Calculated properties

Task: estimate the HSE12s+SOC result for SrHfNb2O8 [C2/m].
Answer: G_VRH 30.13 GPa, E_Hill 76.36 GPa, maximum zone-centre vibrational frequency of the computational cell 962.2 cm⁻¹, Poisson's ratio (Voigt–Reuss–Hill average) 0.267, longitudinal sound speed in the polycrystalline material 4.457 km/s and transverse elastic wave velocity in the polycrystal 2.511 km/s

Task: estimate the r2SCAN result for the 99Ru Mössbauer spectrum of YSc3Ru2 [P4/mmm, #123].
Answer: Ru isomer shift relative to Ru metal -0.07 mm/s, e²qQ for Ru 0.27 mm/s, electric field gradient (EFG) Vzz at ruthenium nuclei 3.53 ×10²¹ V/m² and EFG asymmetry (Ru) 0.00

Task: estimate the r2SCAN result for CuCrHfS4 [Imma, #74] (at T = 600 K).
Answer: κL along a 3.4 W/m-K, lattice thermal conductivity κl in the b direction 3.5 W/m-K and lattice thermal conductivity κl in the c direction 2.7 W/m-K

Q: What does DD-RSH-CAM give for Na2TaBiO6 [R3, #146]?
A: The calculated minimum direct energy gap is 4.326 eV.

Task: estimate the r2SCAN+SOC result for the (11-20) surface of Hf3ZrC2N2 [R3m] (4.8 Å film).
Answer: density of states within about 0.2 eV of the Fermi energy 0.315 states/eV per atom

Q: What does r2SCAN+rVV10 give for Nb(110) deposited on N-terminated ε-Fe2N-type Ta2N(0001)?
A: The reversible work per unit area to separate the interface into two free surfaces is 4.92 J/m², the work of adhesion (lesser of the work of separation and twice the metal surface energy) is 4.92 J/m², the contact angle is 11 deg and the equilibrium interfacial distance d0 is 1.34 Å.

Task: estimate the r2SCAN result for Zr2Ir2BiSb [Pm, #6].
Answer: formation enthalpy -0.9 eV/atom

Q: What does r2SCAN+U give for Ca2FeCrO5 [Pnma, #62]?
A: The electric field gradient (EFG) Vzz at calcium nuclei is 2.79 ×10²¹ V/m², the EFG asymmetry (Ca) is 0.51, the Ca NQCC (absolute value) is 2.75 MHz, the highest nuclear quadrupole resonance frequency of calcium is 0.574 MHz, the electric field gradient (EFG) Vzz at iron nuclei is -7.49 ×10²¹ V/m² and the EFG asymmetry (Fe) is 0.10.